Calculated properties

cubic barium zirconium oxide (space group Pm-3m), nitrogen-for-oxygen substitution, in the growth that favours it most
functional: r2SCAN with HSE06 band edges
formation energy (EF = Eg/2): 1.43 eV

ScInTe3 (space group Cmc21), F on Te's site, site 4a at 0 0.4 0.69, in the growth that favours it most
functional: r2SCAN+rVV10 with HSE06 band edges
formation energy (EF = Eg/2): 1.30 eV

Bi2Mg2Ca (space group P-3m1), calcium vacancy, in the growth that favours it most
functional: r2SCAN+rVV10 with HSE06 band edges
formation energy (EF = Eg/2): 0.17 eV

stibioclaudetite (SbAsO3) (space group P21/c), interstitial As, in the growth that favours it most
functional: r2SCAN+rVV10 with HSE06 band edges
remark: further charges may be stable
formation energy (EF = Eg/2): 3.17 eV

Pt4ZrHf2Sb4 (space group I-42m), oxygen-for-antimony substitution, site 4c at 0 0.5 0, in the growth that favours it most
functional: r2SCAN with HSE06 band edges
remark: further charges may be stable
formation energy (EF = Eg/2): 5.33 eV

Ba2GeSb4S10 (space group P42/mbc), Eu on Sb's site, site 8h at 0.04 0.84 0, in the growth that favours it most
functional: r2SCAN+rVV10 with HSE06 band edges
formation energy (EF = Eg/2): 0.16 eV

Ge2TeSe (space group R3m), N on Te's site, in the growth that favours it most
functional: r2SCAN+rVV10 with HSE06 band edges
formation energy (EF = Eg/2): 1.95 eV

chalcopyrite Ga0.5Al0.5N, nitrogen vacancy, in the growth that favours it most
functional: r2SCAN with HSE06 band edges
formation energy (EF = Eg/2): 2.46 eV

TiMg6O8 (space group Fm-3m), magnesium self-interstitial, in the growth that favours it most
functional: r2SCAN with HSE06 band edges
remark: further charges may be stable
formation energy (EF = Eg/2): -3.05 eV

MgBeSn2P4 (space group I-4), Al on Sn's site, site 2b at 0 0 0.5, in the growth that favours it most
functional: r2SCAN with HSE06 band edges
remark: further charges may be stable
formation energy (EF = Eg/2): 0.45 eV

CdBiS2Br (space group C2/m), indium-for-cadmium substitution, site 2a at 0 0 0, in the growth that favours it most
functional: r2SCAN with HSE06 band edges
formation energy (EF = Eg/2): -0.27 eV

Na2Se3 (disodium triselenide) (space group Pnma), arsenic-for-selenium substitution, site 4c at 0.38 0.25 0.2, in the growth that favours it most
functional: r2SCAN with HSE06 band edges
formation energy (EF = Eg/2): 0.94 eV